hexagonal NiCo4Fe (P6/mmm), on the lattice of FeCo4Pt / HISS / DOS near E_F (about ±0.2 eV) 0.309 states/eV per atom / spin polarisation near the Fermi level -42.11 % / maximum site-projected spin moment 3.215 μ_B